Computed values

Compound  Symmetry  Functional  Result
TaNbV16N18  P-6m2, hexagonal  PBEsol  magnetic moment 0.00 μB per formula unit
CrWF6  R32, rhombohedral  r2SCAN+U  total magnetic moment 0.00 μB/formula unit